Simulation summary

According to r²SCAN+U, MgNiFe4O8 (C2/m) (at 600 K) has a cubic forces at classical thermal displacements percent of harmonic of 23, a four phonon percent of heat carrying phonons scattering of 7 and a tunnelling percent of conductivity of 6.